Simulation summary

LDA predicts that Mg4CsPAs2 (#123) (at 3 GPa) has a lowest ω_opt(Γ) (< 0 if imaginary) of 65.60 cm^-1. PET-OMat-S (machine-learned potential) gives Ca2PdAu (Fm-3m) (+1% biaxial strain in the (110) plane) a lowest ω_opt(Γ) (< 0 if imaginary) of 41.88 cm^-1. PBEsol predicts that Sn2Ni3Cu3 (#69) ((100) biaxial strain, ε = +3%) has a lowest ω_opt(Γ) (< 0 if imaginary) of 19.99 cm^-1. HSE06 predicts that PdRuTi4 (#123) has a lowest ω_opt(Γ) (< 0 if imaginary) of 106.8 cm^-1. HSE06 predicts that La4Au3Zn (P4/mmm) (at 8 GPa) has a lowest ω_opt(Γ) (< 0 if imaginary) of 39.17 cm^-1. r2SCAN predicts that ordered In0.25Al0.75P (#25) (cell parameters taken from InAl3As4) has a lowest ω_opt(Γ) (< 0 if imaginary) of 89.98 cm^-1. PBEsol predicts that Al2Cu2ZrY (#187) (cell parameters taken from YZrCu2Ga2) has a lowest ω_opt(Γ) (< 0 if imaginary) of 87.69 cm^-1. optPBE-vdW gives Au2VNb (#123) ((110) biaxial strain, ε = +0.75%) a lowest ω_opt(Γ) (< 0 if imaginary) of 69.45 cm^-1. PET-MAD-S 1.6 (machine-learned potential) gives ZrHf2CN2 (#156) a lowest ω_opt(Γ) (< 0 if imaginary) of 92.59 cm^-1. MACE-MPA-0 (machine-learned potential) predicts that BeBa3N2O (#123) has a lowest ω_opt(Γ) (< 0 if imaginary) of 51.88 cm^-1. r2SCAN gives CaTiN2 (I-42d) a lowest ω_opt(Γ) (< 0 if imaginary) of 157.2 cm^-1, an ε_∞ (isotropic average) of 6.354, a polarization-averaged long-wavelength refractive index of 2.521 and a double refraction (n_e − n_o) of -0.052. r2SCAN+D3(BJ) predicts that Xe (P63/mmc) (at 4.5 GPa) has a lowest ω_opt(Γ) (< 0 if imaginary) of 44.57 cm^-1. LDA gives IrNb (#123) (-1.5% [100] uniaxial strain) a lowest ω_opt(Γ) (< 0 if imaginary) of 155.6 cm^-1. HISS gives Ti2Hg (I4/mmm) a lowest ω_opt(Γ) (< 0 if imaginary) of 92.85 cm^-1. r2SCAN predicts that NiTa (#129) has a lowest ω_opt(Γ) (< 0 if imaginary) of 142.0 cm^-1. r2SCAN+rVV10 predicts that Nb3Se2 (#139) has a lowest ω_opt(Γ) (< 0 if imaginary) of 59.19 cm^-1. r2SCAN predicts that SnGe5S2Te4 (Cm) (-1% uniaxial strain along [100]) has a lowest ω_opt(Γ) (< 0 if imaginary) of 22.51 cm^-1. r2SCAN+D3(BJ) gives V2Se5 (#11) a lowest ω_opt(Γ) (< 0 if imaginary) of -105.6 cm^-1. PBEsol predicts that ordered Sn0.6Si0.3Ge0.1 (#160) (-0.5% [11-20] uniaxial strain) has a lowest ω_opt(Γ) (< 0 if imaginary) of 29.15 cm^-1. r2SCAN gives ZrYF6 (#225) (+1% [110] uniaxial strain) a lowest ω_opt(Γ) (< 0 if imaginary) of 49.85 cm^-1. PET-OMat-S (machine-learned potential) predicts that Ti6Mn3TlCd2 (Cmmm) has a lowest ω_opt(Γ) (< 0 if imaginary) of 73.94 cm^-1. MACE-MPA-0 (machine-learned potential) gives TaPd2Pt (P4/mmm) a lowest ω_opt(Γ) (< 0 if imaginary) of 84.92 cm^-1. PBEsol gives Sr2As2O2S3 (#12) a lowest ω_opt(Γ) (< 0 if imaginary) of -124.5 cm^-1, an ε_∞ (isotropic average) of 9.733 and a polarization-averaged long-wavelength refractive index of 3.120. SevenNet-l3i5 (machine-learned potential) predicts that Al5RuTaTi (#123) has a lowest ω_opt(Γ) (< 0 if imaginary) of -115.0 cm^-1.